Computed values

| compound | symmetry | system | theory | remark | result |
|---|---|---|---|---|---|
| monoclinic AlNbO4 | - | (010) slab, terminated by AlNbO4 over AlNbO4, from the bulk band edges | DFT (r2SCAN) | - | surface ionisation energy 8.49 eV |
| KLu(CO3)2 | C2/c | - | r²SCAN shifted to the HSE06 gap | - | refractive index at 25° from [001] at a wavelength of 589 nm 1.58; refractive index along the b axis at 589 nm 1.70; n (λ = 589 nm, E at 45° to a) 1.71 |
| amorphous Si62B22C10N6 at 2.080 g/cm³ | - | - | r²SCAN+rVV10 | a learned potential made the glass | Young modulus 110.070 GPa; bond length (mean) 2.096 Å; E_form 0.270 eV atom⁻¹; hydrostatic pressure -4.348 GPa |
| RaPu(PO4)2 | C2/c | - | r²SCAN+U | - | electron occupation of the 2p subshell per oxygen atom 5.0; oxygen 2p band centre (filled states only, valence band top at zero) -2.48 eV |
| Ca2(SO4)(OH)2 | C2/c | - | DFT (r2SCAN) | - | energy above the convex hull 10 meV/atom; cohesive energy 4.83 eV atom⁻¹; crystal density 2.53 g cm⁻³ |
| CaAl2O4 | P2_1/m | (102) slab | r²SCAN+rVV10 | - | γ_surf 1.49 J/m^2 |
| RbBiBe2F8 | R32 | - | r²SCAN shifted to the HSE06 gap | - | optical absorption edge at 1 μm⁻¹ (direct transitions only) 7.05 eV; calculated blueshift of the absorption onset from the bandgap 0.00 eV; optical absorption edge at 10 μm⁻¹ (direct transitions only) 7.09 eV; direct absorption coefficient at 589 nm 0.00 per μm; η_max of an ideal 0.5 μm thick solar cell (direct transitions only) 0.0 % |
| HfCo2Sn2 | Pmmn | - | DFT (r2SCAN) | - | total magnetic moment per atom 0.14 μB/atom |
| Cs4Rb3NaBr8 | R-3m | - | r²SCAN+rVV10 | - | electric field gradient (EFG) Vzz at rubidium nuclei 1.89 ×10²¹ V/m²; asymmetry parameter η of the Rb EFG tensor 0.65; Rb quadrupolar coupling magnitude 6.10 MHz; highest-frequency Rb NQR line 3.25 MHz; electric field gradient (EFG) Vzz at sodium nuclei 0.085 ×10²¹ V/m²; asymmetry parameter η of the Na EFG tensor 0.00 |
| ZrP2O6F2 | P-3m1 | negative charge carriers (e⁻) | HSE06 with spin–orbit coupling | - | thermopower at 300 K for a doping level of 1e+18 cm⁻³ -564 uV/K; thermopower at 300 K for a doping level of 1e+19 cm⁻³ -367 uV/K; thermopower at 300 K for a doping level of 1e+20 cm⁻³ -182 uV/K; thermopower at 300 K for a doping level of 1e+21 cm⁻³ -37 uV/K |
| CrFe2Ni | I-4m2 | - | DFT (r2SCAN) | - | electric field gradient (EFG) Vzz at chromium nuclei -0.87 ×10²¹ V/m²; asymmetry parameter η of the Cr EFG tensor 0.00; Cr quadrupolar coupling magnitude 3.16 MHz; highest-frequency Cr NQR line 1.58 MHz; electric field gradient (EFG) Vzz at nickel nuclei -1.03 ×10²¹ V/m²; asymmetry parameter η of the Ni EFG tensor 0.00 |
| RaMgSbH | P3m1 | in the RaMgAsH lattice | DD-RSH-CAM | - | calculated minimum direct energy gap 2.976 eV |
| Tl2ErYS4 | P2/m | - | r²SCAN+rVV10 | - | average electron effective mass 0.90 m0 |
| Y2Au3Zn6 | P-62m | - | DFT (r2SCAN) | - | Y-4d N(EF) per eV per Y atom 1.09; Au-5d N(EF) per eV per Au atom 0.077; Zn-3d N(EF) per eV per Zn atom 0.008 |
| Na3PoF | Pm-3m | hydrogen interstitial (H_i) | r²SCAN+rVV10, against HSE06's band edges | - | donor ionisation energy (EC − ED) 1.28 eV; depth of the deepest CTL from the closest band edge 0.98 eV; defect formation energy of interstitial hydrogen in the +1 charge state for EF at the top of the valence band 0.95 eV |
| TlPbI3 | Cmcm | - | revPBE | - | heat of formation -0.68 eV atom⁻¹ |
| Cu2HgPbS2Se2 | Fmm2 | - | DFT (PBEsol) | metallic, and in good metals electrons carry most of the heat; the lattice part leaves out scattering by electrons, so may be too high | lowest zone-center optical phonon frequency (negative if imaginary) 42.06 1/cm; κl,avg (300 K) 2.206 W/m·K; directionally averaged lattice thermal conductivity at 300 K without isotope scattering 2.217 W/m·K |
| NbTe2 | P6_3/mmc | - | r²SCAN+rVV10 | the magnetic order is undecided | total magnetic moment per atom 0.30 μB/atom |
| Y4Ni2C5 | Pmm2 | - | DFT (r2SCAN) | - | 400–700 nm absorption cross section per volume of a sphere in water in the small-particle limit 18 μm²/μm³; 700–1350 nm absorption cross section per volume of a sphere in water in the small-particle limit 6.3 μm²/μm³ |
| Co2Ag2CuRh | C2/m | - | DFT-LDA | - | total magnetic moment per atom 0.68 μB/atom |
| MgZnBe3Se3S2 | Cmc2_1 | - | r²SCAN+rVV10 | - | heat of formation -1.08 eV atom⁻¹ |
| BaY2O4 | Fd-3m | (100) slab, terminated by a half layer of Ba over 2 O, from the bulk band edges | hybrid DFT (HSE06) | - | surface ionisation energy 5.14 eV |
| tetragonal PbTiO3 | P4mm | Sc substituting for Pb, 1 in 8 | AM05 | doubtful | total spin magnetic moment of the cell 0.020 Bohr magnetons; largest single-site spin moment (m_max) 0.004 Bohr magnetons |
| InZr4Se8 | R-3m | - | r²SCAN+rVV10 | - | electric field gradient (EFG) Vzz at indium nuclei -2.35 ×10²¹ V/m²; asymmetry parameter η of the In EFG tensor 0.00; In quadrupolar coupling magnitude 43.9 MHz; highest-frequency In NQR line 7.32 MHz |